1. Sc-Ti-Pd-In compound ScTi$_2$Pd$_2$In$_3$ (Amm2, no. 38): r2SCAN energy above hull 33 meV/atom, cohesive energy 4.14 eV/atom, states at Fermi level 0.64 per eV per atom, unenhanced Sommerfeld coefficient 12.00 mJ/(mol K²), density 7.71 g/cm³
2. YSc2Zn6 (P6/mmm): r2SCAN energy above hull 29 meV/atom, cohesive energy 2.73 eV/atom, states at Fermi level 0.57 per eV per atom, unenhanced Sommerfeld coefficient 12.06 mJ/(mol K²), density 5.83 g/cm³
3. strontium copper arsenide SrCuAs$_2$ (I4/mmm, no. 139): r2SCAN energy above hull 67 meV/atom, cohesive energy 3.52 eV/atom, states at Fermi level 0.51 per eV per atom, unenhanced Sommerfeld coefficient 4.84 mJ/(mol K²), density 5.77 g/cm³
4. aluminum hafnium nitride AlHf$_3$N$_2$ (P6$_3$/mmc, no. 194): r2SCAN energy above hull 31 meV/atom, cohesive energy 6.79 eV/atom, states at Fermi level 0.28 per eV per atom, unenhanced Sommerfeld coefficient 4.02 mJ/(mol K²), density 11.47 g/cm³, formation energy with spin-orbit coupling -1.410 eV/atom
5. calcium cadmium phosphide Ca$_3$Cd$_2$P$_4$ (C2/m, no. 12): r2SCAN energy above hull 52 meV/atom, cohesive energy 3.36 eV/atom, states at Fermi level 0.04 per eV per atom, unenhanced Sommerfeld coefficient 0.99 mJ/(mol K²), density 3.87 g/cm³
6. barium copper oxide Ba$_2$Cu$_3$O$_5$ (Immm, no. 71): r2SCAN energy above hull 53 meV/atom, cohesive energy 4.59 eV/atom, states at Fermi level 0.18 per eV per atom, unenhanced Sommerfeld coefficient 4.3 mJ/(mol K²), density 6.56 g/cm³
7. La2Pt4AuSi3 (P-4m2): r2SCAN energy above hull 87 meV/atom, cohesive energy 5.84 eV/atom, states at Fermi level 0.42 per eV per atom, unenhanced Sommerfeld coefficient 9.9 mJ/(mol K²), density 11.66 g/cm³, formation energy with spin-orbit coupling -1.020 eV/atom
8. manganese gallium nitride Mn$_3$GaN (Pm$\bar{3}$m, no. 221): r2SCAN energy above hull 0.0 meV/atom, cohesive energy 3.87 eV/atom, states at Fermi level 0.52 per eV per atom, unenhanced Sommerfeld coefficient 6.15 mJ/(mol K²), density 6.48 g/cm³
9. Sr-Pd compound SrPd$_2$ (P6$_3$/mmc, no. 194): r2SCAN energy above hull 32 meV/atom, cohesive energy 3.96 eV/atom, states at Fermi level 0.22 per eV per atom, unenhanced Sommerfeld coefficient 1.53 mJ/(mol K²), density 8.19 g/cm³ [measured: SrPd2 (Cu2Mg type (C15), Fd-3m): density 8.474 g/cm³]
10. Ni-Ga compound Ni$_2$Ga (C2/m, no. 12): r2SCAN energy above hull 7 meV/atom, cohesive energy 4.37 eV/atom, states at Fermi level 0.45 per eV per atom, unenhanced Sommerfeld coefficient 3.15 mJ/(mol K²), density 9.12 g/cm³
11. Sr-In-Al compound Sr$_3$In$_2$Al$_2$ (Immm, no. 71): r2SCAN energy above hull 28 meV/atom, cohesive energy 2.90 eV/atom, states at Fermi level 0.61 per eV per atom, unenhanced Sommerfeld coefficient 10.15 mJ/(mol K²), density 3.97 g/cm³
12. V-Ni-Pt compound VNi$_4$Pt (F$\bar{4}$3m, no. 216): r2SCAN energy above hull 83 meV/atom, cohesive energy 5.00 eV/atom, states at Fermi level 0.57 per eV per atom, unenhanced Sommerfeld coefficient 8.10 mJ/(mol K²), density 11.44 g/cm³, formation energy with spin-orbit coupling -0.168 eV/atom
13. titanium gallium carbide Ti$_3$GaC (C2/m, no. 12): r2SCAN energy above hull 78 meV/atom, cohesive energy 5.58 eV/atom, states at Fermi level 0.67 per eV per atom, unenhanced Sommerfeld coefficient 7.90 mJ/(mol K²), density 5.27 g/cm³
14. strontium rhodium phosphide SrRhP (P2$_1$3, no. 198): r2SCAN energy above hull 0.0 meV/atom, cohesive energy 4.70 eV/atom, states at Fermi level 0.22 per eV per atom, unenhanced Sommerfeld coefficient 1.56 mJ/(mol K²), density 5.79 g/cm³
15. AmSe$_2$At$_2$ (P$\bar{1}$, no. 2): r²SCAN+rVV10 energy above hull 106 meV/atom, states at Fermi level 0.52 per eV per atom, unenhanced Sommerfeld coefficient 6.20 mJ/(mol K²), density 7.56 g/cm³, formation energy with spin-orbit coupling -0.833 eV/atom
16. K$_2$MnI$_2$Br$_4$ (C2/m, no. 12): r²SCAN+U+rVV10 energy above hull 143 meV/atom, states at Fermi level 0.08 per eV per atom, unenhanced Sommerfeld coefficient 1.71 mJ/(mol K²), density 4.05 g/cm³, formation energy with spin-orbit coupling -1.172 eV/atom
17. Ag-Zn-Ga compound Ag$_3$ZnGa (C2/m, no. 12): r2SCAN energy above hull 85 meV/atom, cohesive energy 2.53 eV/atom, states at Fermi level 0.28 per eV per atom, unenhanced Sommerfeld coefficient 3.30 mJ/(mol K²), density 8.73 g/cm³
18. Ra2SrRuO6 (Fm-3m): r2SCAN energy above hull 0.0 meV/atom, cohesive energy 5.11 eV/atom, states at Fermi level 0.56 per eV per atom, unenhanced Sommerfeld coefficient 13.2 mJ/(mol K²), density 7.62 g/cm³, formation energy with spin-orbit coupling -2.302 eV/atom
19. silver copper oxide Ag$_2$CuO$_2$ (Immm, no. 71): r²SCAN+U energy above hull 49 meV/atom, states at Fermi level 0.13 per eV per atom, unenhanced Sommerfeld coefficient 1.50 mJ/(mol K²), density 8.00 g/cm³
20. Sc-In compound Sc$_3$In$_7$ (C2/m, no. 12): r2SCAN energy above hull 10 meV/atom, cohesive energy 3.32 eV/atom, states at Fermi level 0.51 per eV per atom, unenhanced Sommerfeld coefficient 12.0 mJ/(mol K²), density 6.87 g/cm³
21. potassium thallium fluoride KTl$_4$F$_{12}$ (Im$\bar{3}$, no. 204): r2SCAN energy above hull 74 meV/atom, cohesive energy 3.26 eV/atom, states at Fermi level 0.07 per eV per atom, unenhanced Sommerfeld coefficient 2.7 mJ/(mol K²), density 5.46 g/cm³, formation energy with spin-orbit coupling -2.061 eV/atom
22. Sc-Co-Al compound ScCo$_2$Al$_{10}$ (Cmcm, no. 63): r2SCAN energy above hull 39 meV/atom, cohesive energy 4.14 eV/atom, states at Fermi level 0.33 per eV per atom, unenhanced Sommerfeld coefficient 10.3 mJ/(mol K²), density 3.72 g/cm³
23. Pd5Sb2 (P63cm): r2SCAN energy above hull 2 meV/atom, cohesive energy 4.10 eV/atom, states at Fermi level 0.32 per eV per atom, unenhanced Sommerfeld coefficient 5.32 mJ/(mol K²), density 10.84 g/cm³, formation energy with spin-orbit coupling -0.439 eV/atom [measured: Pd5Sb2 (stibiopalladinite, P63cm): density 10.8 g/cm³ (calculated from X-ray cell)]
24. Mg-Hf-Pd-Pt compound MgHfPdPt (F$\bar{4}$3m, no. 216): r2SCAN energy above hull 51 meV/atom, cohesive energy 5.38 eV/atom, states at Fermi level 0.49 per eV per atom, unenhanced Sommerfeld coefficient 4.60 mJ/(mol K²), density 12.36 g/cm³, formation energy with spin-orbit coupling -0.911 eV/atom